First-principles data

We ran r2SCAN meta-GGA on Ag2BaF2Se2Sr (space group P4mm) and found that its ratio of bulk to shear moduli (K/G) is 2.16, its vl is 3.81 km s⁻¹, its shear-wave speed cs is 2.04 km s⁻¹, its average sound velocity is 2.28 km s⁻¹, its characteristic Debye temperature Θ is 245 K and its amorphous limit of the lattice thermal conductivity is 0.57 W m-1 K-1. When C14H14Cu2I2N4 (space group P-1) is calculated with r²SCAN+rVV10, the ratio of bulk to shear moduli (K/G) is 2.22, the vl is 3.23 km s⁻¹, the shear-wave speed cs is 1.71 km s⁻¹, the average sound velocity is 1.91 km s⁻¹, the characteristic Debye temperature Θ is 254 K and the amorphous limit of the lattice thermal conductivity is 0.73 W m-1 K-1. We ran r²SCAN+rVV10 on CaAl2Si2-type As2BaMg2 and found that its ratio of bulk to shear moduli (K/G) is 1.36, its vl is 4.91 km s⁻¹, its shear-wave speed cs is 2.99 km s⁻¹, its average sound velocity is 3.31 km s⁻¹, its characteristic Debye temperature Θ is 329 K and its amorphous limit of the lattice thermal conductivity is 0.68 W m-1 K-1. When GaRh2SiSr (space group P4/nmm) is calculated with r2SCAN meta-GGA (remark: metallic, and in good metals electrons carry most of the heat), the ratio of bulk to shear moduli (K/G) is 2.51, the vl is 5.13 km s⁻¹, the shear-wave speed cs is 2.62 km s⁻¹, the average sound velocity is 2.93 km s⁻¹, the characteristic Debye temperature Θ is 333 K and the amorphous limit of the lattice thermal conductivity is 0.84 W m-1 K-1.